Computed values

Calculations on TaW2Mo (space group Imm2) with r2SCAN+SOC yield a volume of the conventional unit cell of 130.2 Å³ and a number of formula units Z of 2.

With rev-vdW-DF2, we obtain for PbZrSe3 (space group R3m) a cell volume V (hexagonal axes) of 408.1 Å³ and a number of formula units Z of 3.

Calculations on orthorhombic NiZr2Si3 (space group #69) with r²SCAN yield a unit cell volume (48 atoms) of 759.8 Å³ and a volume per atom of 15.83 Å³.

With GGA-PBEsol, we obtain for CsLaAsCl (space group R3m) a unit cell volume (hexagonal axes) of 416.4 Å³ and a number of atoms in the cell of 12.